First-principles data

formula; symmetry; system; method; median mean free path of heat-carrying phonons [nm]; median heat-carrier speed [km s⁻¹]; median heat-carrier lifetime [ps]
rhombohedral Sr₃Rh₂O₆ (strontium rhodium oxide); R-3c; at 300 K; r2SCAN; 23; 3.1; 7.2